Simulation summary

[DFT (r2SCAN)] Mg2CoZn2Cd (space group C2/m): cell volume = 200.0 Å³, number of atoms in the cell = 12
[DFT (PBEsol)] Ag2MgPb (space group P63/mmc): volume of the conventional unit cell = 177.0 Å³, number of formula units Z = 2, volume per atom = 22.12 Å³
[hybrid DFT (HSE06)] Cu2HgSiSe2Te2 (space group Fmm2): cell volume V = 814.8 Å³, number of atoms in the cell = 32
[DFT (r2SCAN)] Sr2SbI (space group R-3m): unit-cell volume (hexagonal axes) = 484.1 Å³, number of atoms in the cell = 12, volume per atom = 40.34 Å³
[PBE+D3(BJ)] GdYBr6 (space group C2): volume of the unit cell (Z = 2) = 556.3 Å³
[DFT (PBEsol)] Ca3PbS4 (space group Pm-3m): unit cell volume = 186.9 Å³, number of atoms in the cell = 8
[rVV10] Sn4S7Te (space group Pm): conventional cell volume = 300.1 Å³, number of atoms in the cell = 12
[SCAN+rVV10] PtAuPb2 (space group R-3m): unit cell volume (hexagonal axes) = 280.7 Å³, number of atoms in the cell = 12, volume per atom = 23.39 Å³
[DFT (PBE)] HgZnSeTe (space group Pmm2): volume of the conventional unit cell = 119.4 Å³, number of formula units Z = 1
[DFT (r2SCAN)] ThNiSb (space group Pnma): volume of the conventional unit cell (Z = 4) = 275.0 Å³
[optB86b-vdW] zinc-blende GaP (space group F-43m): unit cell volume = 164.4 Å³, number of formula units Z = 4
[revPBE] SrTiO3 (space group P63/mmc): conventional cell volume (30 atoms) = 387.2 Å³